DFT results

## ScLaSi2 in Amm2
DFT-HSE06 results
cell volume: 177.2 Å³
number of formula units Z: 2

## TiMo₂Al₉ in Fmmm, orthorhombic
DFT-r2SCAN results
cell volume (48 atoms): 722.3 Å³

## Sn₂NbAsP₆O₂₄ in R3, rhombohedral
r2SCANh results
cell volume (hexagonal axes, Z = 3): 1322 Å³

## W3Ag in P2/m
DFT-r2SCAN results
cell volume: 64.58 Å³
number of atoms in the cell: 4
volume per atom: 16.15 Å³

## CsK2Ag3As2 in R-3m
r2SCAN+rVV10 results
cell volume (hexagonal axes, Z = 3): 675.8 Å³

## 2H-ScCuO₂
DFT-r2SCAN results
cell volume: 101.7 Å³
number of atoms in the cell: 8
volume per atom: 12.71 Å³

## CuAgGa₄As₂S₄ in C222, orthorhombic
DFT-PBEsol results
cell volume (Z = 2): 495.8 Å³
volume per atom: 20.66 Å³

## SiCl₃ in C2/m, monoclinic
MACE-MPA-0+D3(BJ) (machine-learned potential) results
cell volume: 512.2 Å³
number of atoms in the cell: 16

## MgSc₂S₄ in Fd-3m, cubic
r2SCAN+rVV10 results
cell volume: 1201 Å³
number of atoms in the cell: 56

## SnGe in P6₃mc, hexagonal
DFT-r2SCAN results
cell volume: 115.0 Å³
number of formula units Z: 2

## Zr₂TaAuN in P4/mmm, tetragonal
DFT-PBEsol results
cell volume: 81.98 Å³
number of formula units Z: 1

## MgBr₂ in I-42d, tetragonal
r2SCAN+rVV10 results
cell volume: 376.3 Å³
number of formula units Z: 4
volume per atom: 31.36 Å³